compound, space group, case, functional, result
K3Hg6Sn4F23, C2/m, -, r²SCAN with independent particles and HSE06's gap, high-frequency dielectric constant ε∞ in the independent-particle approximation 3.09; variation of the optical absorption onset with polarisation 0.06 eV; theoretical maximum solar cell efficiency for a film 500 nm thick 0.8 %; optical absorption coefficient α at 589 nm 0.00 per μm
WNb2BaSe6, P-6, "gap: own, wavelength: 589, thickness: 500", r²SCAN with independent particles and r²SCAN's gap, high-frequency dielectric constant ε∞ in the independent-particle approximation 10.93
Na2BeTe2, Ibam, -, "an independent-particle absorption spectrum (r²SCAN+rVV10, shifted to HSE06's gap)", high-frequency dielectric constant ε∞ in the independent-particle approximation 5.48; Abbe number 11.6; variation of the optical absorption onset with polarisation 0.08 eV; computed offset of the absorption edge above Eg 0.30 eV
MoTaLiO6, Pbcn, -, r²SCAN with independent particles and G0W0's gap, high-frequency dielectric constant ε∞ in the independent-particle approximation 4.98; Abbe number 22.1; variation of the optical absorption onset with polarisation 0.24 eV; theoretical maximum solar cell efficiency for a film 500 nm thick 0.0 %; optical absorption coefficient α at 285 nm 3.78 per μm